orthorhombic intermetallic FeSnPb [Ima2, #46] by DFT-r2SCAN => DOS within ~0.4 eV of EF 0.579 states/eV per atom, DOS spin polarization near EF -36.00 %, maximum atom-resolved spin moment 2.894 μ_B
trigonal HfZrSbAs [P-3m1, #164] by DFT-HSE06 => DOS within ~0.4 eV of EF 0.230 states/eV per atom
hexagonal TaMo3S6Se2 [P-6m2, #187], neutral Se monovacancy (VSe), 48-atom cell by rVV10 => DOS within ~0.4 eV of EF 0.194 states/eV per atom
orthorhombic titanium cobalt germanide TiCoGe [Pnma, #62] by DFT-r2SCAN => DOS within ~0.4 eV of EF 0.711 states/eV per atom
trigonal GaB5P6 [P3m1, #156], substitutional O on the P site (OP) (site 2 of 6), 5.56% O by N12 => DOS within ~0.4 eV of EF 0.088 states/eV per atom
orthorhombic intermetallic Mg5Zn2In [Fmmm, #69], neutral O interstitial defect (O_i), 32-atom cell by DFT-r2SCAN => DOS within ~0.4 eV of EF 0.347 states/eV per atom
Pd8In2Bi [Cmmm] by DFT-HSE06 => DOS within ~0.4 eV of EF 0.216 states/eV per atom
cubic intermetallic Mo6CoAg [Pm-3, #200], neutral Co-on-Ag antisite defect (CoAg), 32-atom cell by DFT-PBEsol => DOS within ~0.4 eV of EF 1.071 states/eV per atom, DOS spin polarization near EF -13.30 %, maximum atom-resolved spin moment 0.939 μ_B